Simulation summary

1. CsHgAlTe$_{3}$ [C2/c], temperature: 300: Boltzmann equation in r2SCAN r2SCAN BTE lattice thermal conductivity at 300 K, averaged over x, y and z 0.33 W/(m·K), r2SCAN BTE phonon thermal conductivity κ$_{ph}$ in the direction of poorest heat conduction at 300 K 0.17 W/(m·K), ratio of largest to smallest principal lattice thermal conductivity at 300 K from the phonon Boltzmann equation at the r²SCAN level 2.46, mean fractional phonon linewidth ⟨Γ/ω⟩ at T = 300 K from r²SCAN 5.9 %, wave-like tunneling fraction of the lattice thermal conductivity at 300 K calculated with r2SCAN 38 %
2. Er$_{2}$Ni$_{2}$Ga [Immm]: r²SCAN bulk modulus B 105 GPa
3. (100) ordered In$_{0.75}$Ga$_{0.25}$Sb surface [P-43m], terminated by half a plane of In, with 2 Sb beneath: r2SCAN+rVV10 outward relaxation of surface In atoms relative to the slab center -1.37 Å
4. Sc$_{5}$InAl$_{2}$ [I4/mcm]: r²SCAN n(Sc 3d) per atom summed over filled states 1.7, normalized first moment of the occupied Sc 3d projected density of states about E$_{F}$ -1.19 eV, n(In 5s) per atom summed over filled states 1.3, normalized first moment of the occupied In 5s projected density of states about E$_{F}$ -5.75 eV, n(In 5p) per atom summed over filled states 3.0, normalized first moment of the occupied In 5p projected density of states about E$_{F}$ -1.69 eV
5. GaPO$_{4}$ (0001)/hexagonal MoTe$_{2}$ (0001) interface: r2SCAN+rVV10 shortest distance across the interface 2.78 Å
6. tetragonal barium peroxide [I4/mmm], p-type carriers: r2SCAN+SOC thermoelectric power at 900 K and a carrier density of 1e+18 cm⁻³ 906 μV/K, thermoelectric power at 900 K and a carrier density of 1e+19 cm⁻³ 708 μV/K, thermoelectric power at 900 K and a carrier density of 1e+20 cm⁻³ 510 μV/K, thermoelectric power at 900 K and a carrier density of 1e+21 cm⁻³ 315 μV/K
7. Sc$_{5}$NiIn$_{4}$ [P4/mmm]: r²SCAN wavelength of the dip in R(λ) 650 nm, reflectance at the dip 44 %
8. NbVMn [Imma]: r²SCAN average atomic basin volume of niobium from Bader analysis 16.1 Å³, average atomic basin volume of vanadium from Bader analysis 12.4 Å³, average atomic basin volume of manganese from Bader analysis 14.9 Å³